First-principles data

formula  symmetry  method  result
Ga2Ir2MgMnTi2  P-4m2, No. 115  r2SCAN  Ti–Ir nearest-neighbor distance 2.65 Å; Ti–Mn nearest-neighbor distance 2.65 Å; Ir–Ga nearest-neighbor distance 2.66 Å; Mn–Ga nearest-neighbor distance 2.66 Å; Mg–Ga nearest-neighbor distance 2.69 Å
BaAgCu2F8  I-4  r2SCAN  Cu–F nearest-neighbor distance 1.79 Å; Ag–F nearest-neighbor distance 2.35 Å; Ba–F nearest-neighbor distance 2.73 Å
C2CrKO6  R-3, No. 148  r²SCAN+U  C–O nearest-neighbor distance 1.28 Å; Cr–O nearest-neighbor distance 1.99 Å; K–O nearest-neighbor distance 2.70 Å
Ag2Cl6NaNi  P1, No. 1  r²SCAN+U  Ni–Cl nearest-neighbor distance 2.40 Å; Ag–Cl nearest-neighbor distance 2.52 Å; Na–Cl nearest-neighbor distance 2.70 Å
UPSe  P4/nmm  r2SCAN  shortest P–P bond length 2.76 Å; U–Se nearest-neighbor distance 2.93 Å
HoCuAs2  P4/nmm  r2SCAN  Cu–As nearest-neighbor distance 2.49 Å; shortest As–As bond length 2.73 Å; Ho–As nearest-neighbor distance 2.92 Å
AcF7Sn  P21, No. 4  r2SCAN  Sn–F nearest-neighbor distance 1.96 Å; Ac–F nearest-neighbor distance 2.41 Å
C7H8MnN4O3  P-1, No. 2  r²SCAN+rVV10  Mn–O nearest-neighbor distance 2.05 Å; Mn–N nearest-neighbor distance 2.17 Å
F5OTi2  P3221, No. 154  r²SCAN+U  Ti–O nearest-neighbor distance 1.79 Å; Ti–F nearest-neighbor distance 1.91 Å
CaGa2IrPt  P4/nmm, No. 129  r2SCAN  Ir–Ga nearest-neighbor distance 2.47 Å; Pt–Ga nearest-neighbor distance 2.49 Å; Ca–Ir nearest-neighbor distance 3.18 Å
Al3Au3Sr  P21/m, No. 11  r2SCAN  Au–Al nearest-neighbor distance 2.51 Å; Sr–Au nearest-neighbor distance 3.16 Å
Ga4InPt3Sr2  P-4m2, No. 115  r2SCAN  Pt–Ga nearest-neighbor distance 2.52 Å; In–Ga nearest-neighbor distance 2.69 Å; Sr–Ga nearest-neighbor distance 3.32 Å
Cl8Cu2HfRb  P-1, No. 2  r²SCAN+rVV10  Cu–Cl nearest-neighbor distance 2.21 Å; Hf–Cl nearest-neighbor distance 2.41 Å; Rb–Cl nearest-neighbor distance 3.25 Å
Cu2HfIn  Fm-3m, No. 225  r2SCAN  Cu–Hf nearest-neighbor distance 2.75 Å; Cu–In nearest-neighbor distance 2.75 Å
As3Cd4K  R-3m, No. 166  r²SCAN+rVV10  Cd–As nearest-neighbor distance 2.65 Å; K–As nearest-neighbor distance 3.37 Å
ZrMnGa5  P4/mmm  r2SCAN  Mn–Ga nearest-neighbor distance 2.47 Å; shortest Ga–Ga bond length 2.69 Å; Zr–Ga nearest-neighbor distance 2.92 Å